r2SCAN+rVV10 run on La2SnSb in Cmcm, #63 finished: shear modulus = 30 GPa, elastic modulus (E) = 77 GPa
DFT-r2SCAN run on Sc2MnZnC in P4/mmm, #123 finished: shear modulus = 83.4 GPa, elastic modulus (E) = 198 GPa, negative ratio of transverse to axial strain = 0.19, ρ = 4.64 g cm⁻³, bulk modulus B = 106 GPa, universal elastic anisotropy index = 0.24
DFT-HSE06 run on interstitial Cl at the NiSi2(001)/Si(001) interface, 1.69×10¹⁴ cm⁻² (remark: another sort of site lies lower; a lone dopant may differ; an idealized interface; the same calculation in r2SCAN failed its lab check) finished: energy difference, interstitial in the Si interior minus principal interface site = 1.87 eV, energy change on moving from the main interface site to an interstitial site in the interface = 0.00 eV, energy of the dopant on an interfacial Si site with respect to the main interface site = -0.39 eV, energy of an interstitial in bulk NiSi2 relative to the main interface site = 4.23 eV
r2SCAN+U+rVV10 run on C3H8MnN2O6 in Pna2_1, #33 finished: average spin moment m_s per Mn site including the moments it induces = 5 μB
DFT-r2SCAN run on Ba2AgTeO6 in I4/m, #87 finished: CBM effective mass = 3.30 m0
r2SCAN+U shifted to the HSE06 gap run on V2O3F3 in P1, #1 finished: calculated absorption threshold measured from the band-gap energy = 0.15 eV, photon energy at which the direct absorption coefficient reaches 10 μm⁻¹ = 2.94 eV, α at 589 nm (direct transitions only) = 0.00 per μm, theoretical maximum power conversion efficiency of a 0.5 μm thick solar cell from direct absorption = 11.1 %
r2SCAN+rVV10 with HSE06 band edges run on P2/c InNbO4(010) on Pmmn CrSBr(001) finished: ΔE_v (InNbO4 relative to CrSBr) = -0.50 eV, ΔE_c (InNbO4 relative to CrSBr) = 2.63 eV
DFT-r2SCAN run on NaTiSe4 in P2_1/c, #14 finished: K_0 = 22 GPa
DFT-r2SCAN run on Y2Pt3CuSi4 in P-4m2, #115 (remark: metallic, and in good metals electrons carry most of the heat) finished: Pugh's ratio B/G = 2.71, P-wave velocity V_P = 5.04 km/s, transverse acoustic velocity = 2.50 km/s, average acoustic velocity = 2.81 km/s, Debye characteristic temperature = 326 K, amorphous limit of the lattice thermal conductivity = 0.85 W/m·K
HISS run on NbHfCN in I-4m2, #119 finished: mean density of states in a window of roughly ±0.2 eV centred on E_F = 0.206 states/eV per atom
r2SCAN+rVV10 with HSE06 band edges run on I4/mmm Ca4Bi2O(001) on C2/c GdNbO4(110) (remark: 4f levels left out) finished: ΔE_v (Ca4Bi2O relative to GdNbO4) = 4.81 eV, ΔE_c (Ca4Bi2O relative to GdNbO4) = 0.54 eV
r2SCAN+D3(BJ) run on Cu2VTe3S in Cm, #8 finished: average volume per atom = 26 Å3/atom
DFT-PBEsol run on HfRh2Zn in P4/mmm, #123, V_Rh^{0} center, 32 atoms/cell finished: mean density of states in a window of roughly ±0.4 eV centred on E_F = 0.319 states/eV per atom
HSE06+SOC run on Mg3V2O8 (magnesium orthovanadate) in R-3m, #166, hole carriers finished: highest power factor normalised by the relaxation time at 300 K = 25 ×10¹⁰ W/(m K² s), highest power factor normalised by the relaxation time at 600 K = 37 ×10¹⁰ W/(m K² s), highest power factor normalised by the relaxation time at 900 K = 43 ×10¹⁰ W/(m K² s)
HSE06+SOC run on nevskite (BiSe) in P-3m1 finished: σ/τ (undoped, 300 K) = 8.9 ×10¹⁸ per Ω m s, σ/τ (undoped, 600 K) = 14 ×10¹⁸ per Ω m s, σ/τ (undoped, 900 K) = 18 ×10¹⁸ per Ω m s
DFT-r2SCAN run on double perovskite Ca2InOsO6 finished: Pugh's ratio B/G = 2.22, P-wave velocity V_P = 6.39 km/s, transverse acoustic velocity = 3.39 km/s, average acoustic velocity = 3.79 km/s, Debye characteristic temperature = 489 K, amorphous limit of the lattice thermal conductivity = 1.4 W/m·K
DFT-r2SCAN run on LaYIn in I4mm finished: formation energy from the elements = -0.4 eV atom⁻¹
r2SCAN+rVV10 shifted to the HSE06 gap run on Cs3Bi2PuTe6 in C2/m, #12 finished: calculated absorption threshold measured from the band-gap energy = 0.25 eV, photon energy at which the direct absorption coefficient reaches 10 μm⁻¹ = 3.18 eV, α at 589 nm (direct transitions only) = 0.00 per μm, theoretical maximum power conversion efficiency of a 0.5 μm thick solar cell from direct absorption = 9.0 %
r2SCAN, from the optical spectrum run on SrMg3Cd2 in P6/mmm, #191 finished: free-carrier plasma energy = 5.16 eV
DD-RSH-CAM with spin-orbit coupling run on rock-salt rubidium bromide in Fm-3m, #225, lattice parameters and atomic positions from r2SCAN+rVV10 finished: calculated direct band gap = 7.63 eV [measured: band gap 7.7 eV (single crystal)]
DFT-r2SCAN run on amorphous SiO2, Zr on Si's site, mean over sites (remark: the same calculation in HSE06 failed its lab check; a learned potential made the glass) finished: (0/-1) level relative to the valence band maximum = 6.16 eV
DFT-r2SCAN run on Y2MgRh4P3 in P-4m2, #115 finished: mean Bader atomic volume of yttrium = 14.4 Å³, mean Bader atomic volume of magnesium = 5.4 Å³, mean Bader atomic volume of rhodium = 19.3 Å³, mean Bader atomic volume of phosphorus = 17.5 Å³
DFT-r2SCAN run on Mg6SnAl in P4/mmm, #123, in the unit cell of Mg6GaAl finished: nearest-neighbor distance averaged over all atoms = 3.024 angstrom, Sn-site bond length averaged over the 12 nearest neighbours = 3.092 angstrom
DFT-PBEsol run on Mn5Ga2Si in I4/mmm, #139 finished: electron-phonon resistivity at 300 K = 25 uOhm cm